According to r2SCAN, Ta9S (#129) has a unit cell volume (20 atoms) of 358.2 Å³.
According to r2SCAN+rVV10, BiTi2O6 (P-1) has a conventional cell volume of 220.9 Å³ and a number of atoms in the cell of 18.
At the r2SCAN level, Sc2Ti2CSb2 (#139) shows a conventional cell volume (Z = 2) of 262.5 Å³.
At the r2SCAN+rVV10 level, Fr2PbCl4 (I4/mmm) shows a unit cell volume of 550.9 Å³ and a number of formula units Z of 2.
At the SOGGA level, RuB (#187) shows a cell volume (2 atoms) of 19.68 Å³.
At the r2SCAN level, CeAl2Si2 (#164) shows a volume of the conventional unit cell (5 atoms) of 106.1 Å³ and a volume per atom of 21.21 Å³.
At the SCAN level, LiOH (#129) shows a cell volume of 52.26 Å³, a number of atoms in the cell of 6 and a volume per atom of 8.710 Å³.
At the r2SCAN+rVV10 level, K3TeF (#221) shows a cell volume (5 atoms) of 141.6 Å³.
According to PET-MAD-S 1.6 (machine-learned potential), ordered Ge1.5Sn1.5N4 (#6) has a unit cell volume of 202.9 Å³ and a number of atoms in the cell of 14.
At the HSE06+D3(BJ) level, ZrPt2S3Se3 (#156) shows a unit cell volume (Z = 1) of 178.5 Å³.
At the PET-OMAD-S (machine-learned potential) level, TaWAs2 (#44) shows a volume of the conventional unit cell of 131.6 Å³ and a number of formula units Z of 2.
At the r2SCAN level, La3CuSnS7 (P63) shows a cell volume V (Z = 2) of 567.6 Å³.
At the PBEsol level, CrNi2 (#63) shows a unit cell volume of 126.1 Å³ and a number of atoms in the cell of 12.
At the MACE-MPA-0 (machine-learned potential) level, Ag2CdSiSe4 (C2) shows a unit cell volume of 426.3 Å³, a number of atoms in the cell of 16 and a volume per atom of 26.64 Å³.
At the PET-OMAD-S (machine-learned potential) level, Al2PN (R3m) shows a unit cell volume (hexagonal axes, 24 atoms) of 358.5 Å³.
At the r2SCAN+rVV10 level, Li2Cd3GeTe3Se2S (#8) shows a conventional cell volume of 704.2 Å³, a number of atoms in the cell of 24 and a volume per atom of 29.34 Å³.
According to CHGNet 0.3.0 (machine-learned potential), NaBaNbBiO6 (#216) has a unit cell volume (40 atoms) of 611.8 Å³.
At the r2SCAN+rVV10 level, KNaMg2Ge4O10F2 (#12) shows a unit cell volume of 525.3 Å³ and a number of formula units Z of 2.
According to r2SCAN, Mn2Co2Ni3 (#65) (remark: not the ground state) has a unit cell volume (14 atoms) of 162.8 Å³ and a volume per atom of 11.63 Å³.
At the PBEsol level, Ca2AuGe2 (#12) shows a volume of the conventional unit cell (Z = 4) of 440.0 Å³.
According to r2SCAN, RhAl2 (Fd-3m) has a conventional cell volume (Z = 32) of 1428 Å³ and a volume per atom of 14.88 Å³.
According to r2SCAN+U, Nd3Fe3Sc2O12 (#230) has a volume of the conventional unit cell of 2096 Å³, a number of atoms in the cell of 160 and a volume per atom of 13.10 Å³.
At the PET-OMat-S (machine-learned potential) level, Al2Ga3BN6 (#156) shows a conventional cell volume of 246.4 Å³ and a number of atoms in the cell of 24.
According to HSE06, W3Li2 (I4/mmm) has a unit cell volume of 157.9 Å³ and a number of atoms in the cell of 10.